According to r²SCAN+rVV10, Ia-3 Lu2O3(100) on P41212 SiO2(001) has a shortest nearest-neighbor distance across the interface of 1.61 Å.